Calculations on O3 Sc1 Y1 (R-3) with PET-MAD-S 1.6 (machine-learned potential) yield a volume of the unit cell (hexagonal axes, Z = 6) of 391.3 Å³ and a volume per atom of 13.04 Å³.
With MACE-MPA-0 (machine-learned potential), we obtain for TiCd (P4/nmm) a unit cell volume (4 atoms) of 76.99 Å³.
With HSE06, we obtain for Ge3 Ni1 Pt2 Ti3 (Imm2) a unit cell volume (18 atoms) of 297.2 Å³ and a volume per atom of 16.51 Å³.
With PBE, we obtain for Ca1 Ga3 Ni2 (Cmcm) a cell volume of 398.2 Å³ and a number of atoms in the cell of 24.
With MACE-MPA-0 (machine-learned potential), we obtain for GaAl3As3Sb (Pmm2) a cell volume of 199.3 Å³ and a number of atoms in the cell of 8.
With PBE+D3(BJ), we obtain for AlB5As6 (Amm2) a unit cell volume (24 atoms) of 451.6 Å³.
Calculations on Mg5Cd3Hf3SnO16 (P1) with r2SCAN+rVV10 yield a volume of the unit cell (28 atoms) of 346.9 Å³.
With GFN1-xTB (tight binding), we obtain for body-centered cubic Sn a cell volume of 39.15 Å³ and a number of atoms in the cell of 2.
Calculations on K1 Se4 Ta1 Tl2 (I-42m) with PET-OMAD-S (machine-learned potential) yield a cell volume V (16 atoms) of 484.4 Å³.
With PBEsol+D3, we obtain for Na1 Rb1 Se2 Zn1 (I-4m2) a cell volume V of 259.1 Å³ and a number of formula units Z of 2.
With MACE-MPA-0 (machine-learned potential), we obtain for tetragonal Mo5Si3 (I4/mcm) a cell volume V (Z = 4) of 456.4 Å³.
Calculations on Ag2 Mg6 Pt1 (P-3m1) with PBEsol yield a unit cell volume of 165.4 Å³ and a number of formula units Z of 1.
With rSCAN, we obtain for Eu1 Ge3 Rh1 (I4mm) a unit cell volume (Z = 2) of 195.1 Å³ and a volume per atom of 19.51 Å³.
With PBEsol, we obtain for L12 Fe3Ni (Pm-3m) a unit cell volume (4 atoms) of 43.47 Å³ and a volume per atom of 10.87 Å³.
Calculations on GeSi11 (C2) with PET-OMat-S (machine-learned potential) yield a volume of the unit cell (24 atoms) of 495.6 Å³.
Calculations on Nb1 O4 Ru1 (P21/c) with PBEsol yield a volume of the unit cell (12 atoms) of 120.0 Å³.
With r2SCAN+rVV10, we obtain for Cd3Zn3Te5Se (Cm) a unit-cell volume (24 atoms) of 710.8 Å³.
Calculations on Ge4 Se3 Te1 (Pm) with rev-vdW-DF2 yield a unit-cell volume (8 atoms) of 197.6 Å³.
With r²SCAN, we obtain for NiSb23O33(OH)3·H2O (P1) a cell volume V (Z = 1) of 1060 Å³.
Calculations on Ca1 Hf3 S6 (R-3) with r2SCAN+rVV10 yield a volume of the unit cell (hexagonal axes) of 684.0 Å³, a number of atoms in the cell of 30 and a volume per atom of 22.80 Å³.
Calculations on Pb3 Se2 Sn3 Te4 (C2/m) with MS-B86bl yield a unit cell volume (Z = 2) of 761.1 Å³ and a volume per atom of 31.71 Å³.
Calculations on C2H6Cl2SO (P21) with PBEsol+D3 yield a unit cell volume (Z = 2) of 284.9 Å³ and a volume per atom of 11.87 Å³.
Calculations on Sn1 Ti3 (Pm-3m) with PBE yield a unit cell volume (Z = 1) of 72.35 Å³.
With r²SCAN, we obtain for Al1 N4 Ta3 (Pm-3m) a unit cell volume (Z = 1) of 82.64 Å³ and a volume per atom of 10.33 Å³.